{"compound": "NaHgBr3", "space_group": "P-1, #2", "method": "r²SCAN+rVV10", "conduction-band density-of-states effective mass [m0]": 0.40, "N_c at 300 K [per cm³]": 6.5e+18, "splitting between the lowest and second-lowest conduction bands [eV]": 0.98, "hole effective mass [m0]": 2.8, "hole density-of-states effective mass [m0]": 5.4, "N_V (300 K) [per cm³]": 3.1e+20}
{"compound": "SrAlCmO4", "space_group": "I4mm, #107", "method": "r²SCAN", "conduction-band density-of-states effective mass [m0]": 0.92, "N_c at 300 K [per cm³]": 2.2e+19, "energy offset of the next same-spin conduction band [eV]": 0.56, "hole effective mass [m0]": 2.2, "hole density-of-states effective mass [m0]": 4.4, "N_V (300 K) [per cm³]": 2.4e+20}